Computed values

Compound; Space group; System; Functional; Energy to give off N2 by the RPA [eV per molecule]
LiGe₂N₃; Cmc2₁; reaction: release_N2; the RPA on a reaction (on r²SCAN's orbitals); 1.20